DFT results

Crystal, Space group, System, Theory, Remark, Result
Zr3TiSe4, Fdd2, -, r²SCAN, -, density 6.825 g/cm³; mean distance to the nearest neighbour 2.698 Å; lattice constant a 12.15 Å; lattice constant b 14.55 Å; lattice constant c 7.020 Å; mean distance from Ti to its 8 nearest neighbours 2.875 Å
NaZn(CO3)(OH), Pc, at 300 K, r²SCAN, -, median speed (heat carriers) 2.2 km/s
ScBN2, "P3m1, #156", -, PBEsol, -, static dielectric constant 35.6
Li2PtAl2, "R-3m, #166", -, r²SCAN, -, calculated band gap with spin-orbit coupling 0.00 eV
Mg3Ga3Sn, Cmmm, -, r²SCAN, -, states at the Fermi level per eV per atom of its element (Ga 4s) 0.12; states at the Fermi level per eV per atom of its element (Ga 4p) 0.31; states at the Fermi level per eV per atom of its element (Sn 5s) 0.037; states at the Fermi level per eV per atom of its element (Sn 5p) 0.44
C10H26O6P2Sn, P-1, holes, r²SCAN+SOC, -, Seebeck coefficient at 600 K (doping 1e+18 per cm³) 720 μV/K; Seebeck coefficient at 600 K (doping 1e+19 per cm³) 522 μV/K; Seebeck coefficient at 600 K (doping 1e+20 per cm³) 323 μV/K; Seebeck coefficient at 600 K (doping 1e+21 per cm³) 124 μV/K
huebnerite manganese tungstate, -, -, HSEsol, in its own antiferromagnetic order, magnetic moment 0.00 μB per atom
Ag2Hf3OF12, "R-3m, #166", -, r²SCAN, -, nearest neighbours (Hf–F) 1.98 Å; nearest neighbours (Hf–O) 2.04 Å; nearest neighbours (Ag–F) 2.49 Å